First-principles data

r²SCAN predicts that nickel iridium germanide (Ni8Ir2Ge) (C2/m) has a saturation magnetization of 0.43 T and a spin polarization P at the Fermi energy of -52 %. r²SCAN gives intermetallic MgNi5 (Cmmm) an elastic stiffness constant C11 of 230 GPa, an elastic stiffness constant C12 of 133 GPa, an elastic stiffness constant C13 of 133 GPa, an elastic stiffness constant C22 of 228 GPa, an elastic stiffness constant C23 of 131 GPa and an elastic stiffness constant C33 of 224 GPa. r²SCAN gives KSr2Nb3O9 (P-3m1) a ħω_p (intraband, unscreened) of 3.98 eV, a minimum unscreened plasma energy over polarizations of 3.90 eV, an energy of the lowest-lying plasmon of 2.02 eV, a width of the transparent region above the plasmon frequency of 2.47 eV, a Q_LSP (−ε′/ε″) at 633 nm of 1.3 and a solar absorptance at zero transmittance of 42 %. r2SCAN+rVV10 gives F-43m ZnSe(100) on I-42m Cu2CdSnS4(001) an ideal work of separation of 1.07 J/m^2, a minimum distance across the interface d_min of 2.38 Å and an interface dipole Δ of 0.592 eV. r²SCAN predicts that BaMnAgP (P4/nmm) has a g(EF) of 0.32 per eV per atom. r2SCAN with HSE06 band edges gives a substitutional K impurity at the Ba site (K_Ba) in barium yttrium oxide (Ba2Y2O5) (C2/m) a full width at half maximum of the emission band at 300 K for electron capture at charge 0 of 0.57 eV. r²SCAN predicts that DyBi2O4Cl (P4/mmm) has an average electron effective mass of 0.29 m_e. r²SCAN predicts that NbSbO5 (Cc) has a calculated lowest direct bandgap of 3.34 eV.